compound	space group	case	method	remark	result
iron cobalt nickel boride Fe2CoNiB4	Amm2	-0.5% biaxial strain in the (010) plane	PBEsol	-	density of states within about 0.2 eV of the Fermi level 0.372 states/eV per atom; spin polarisation near the Fermi level -12.32 %; largest spin moment on one atom 0.734 μB; energy relative to the unstrained cell 0.575 meV/atom; mean in-plane stress, positive in tension -2.486 GPa
V-Ni compound VNi	P4/mmm	-	rSCAN	-	density of states within about 0.2 eV of the Fermi level 0.896 states/eV per atom; mean Fermi velocity 3.750 10⁵ m/s
Co-Zn compound Co4Zn	I4/m	at 4 GPa	PBEsol	-	density of states within about 0.2 eV of the Fermi level 1.125 states/eV per atom; spin polarisation near the Fermi level -65.34 %; largest spin moment on one atom 1.515 μB
divanadium nitride	P42/mnm	-	AM05	-	density of states within about 0.2 eV of the Fermi level 0.855 states/eV per atom
ZnAsP	C2	-	BEEF-vdW	doubtful	density of states within about 0.2 eV of the Fermi level 0.206 states/eV per atom
CoNi3Cu4	I4/mmm	at 15 GPa	PBEsol	-	density of states within about 0.2 eV of the Fermi level 1.209 states/eV per atom; spin polarisation near the Fermi level -60.81 %; largest spin moment on one atom 1.571 μB
FeCo2Ir2ZnGa2	P4mm	-	PBEsol	-	density of states within about 0.2 eV of the Fermi level 0.321 states/eV per atom; spin polarisation near the Fermi level -2.22 %; largest spin moment on one atom 2.844 μB
VRh7	Fm-3m	-	HISS	-	density of states within about 0.2 eV of the Fermi level 0.746 states/eV per atom
Zn-In compound Zn2In3	P4/mbm	(100) face, 10.8 Å film	PBEsol	doubtful	density of states within about 0.2 eV of the Fermi level 0.449 states/eV per atom
Ni-Au compound NiAu	Pm-3m	on the lattice of PdAu	r2SCAN	-	density of states within about 0.2 eV of the Fermi level 1.273 states/eV per atom; mean Fermi velocity 2.756 10⁵ m/s; spin polarisation near the Fermi level -75.51 %; largest spin moment on one atom 0.738 μB
FeIr2Cd3	P4/mmm	-	BLYP	not the ground state	density of states within about 0.2 eV of the Fermi level 0.739 states/eV per atom; spin polarisation near the Fermi level -58.12 %; largest spin moment on one atom 2.844 μB
Ir-Cu-Ag compound IrCu4Ag	P3m1	-	WC	doubtful: the average over energy may be far from the value at the Fermi level itself, and can even change the other way	density of states within about 0.2 eV of the Fermi level 0.536 states/eV per atom
ScTiP	P4/nmm	(101) surface, 13.1 Å film	HSEsol	-	density of states within about 0.2 eV of the Fermi level 0.647 states/eV per atom
tantalum disulfide	Fmm2	on the lattice of TaSe2	HSE06+D3(BJ)	-	density of states within about 0.2 eV of the Fermi level 0.658 states/eV per atom; mean Fermi velocity 3.093 10⁵ m/s
Os-Fe-Ga compound Os4FeGa5	P4/mmm	-0.8% biaxial strain in the (110) plane	PBEsol	-	density of states within about 0.2 eV of the Fermi level 0.825 states/eV per atom; spin polarisation near the Fermi level -15.36 %; largest spin moment on one atom 0.975 μB; energy relative to the unstrained cell 2.462 meV/atom; mean in-plane stress, positive in tension -3.662 GPa
TiP-type ZrAs	P63/mmc	-	PBEsol	-	density of states within about 0.2 eV of the Fermi level 0.300 states/eV per atom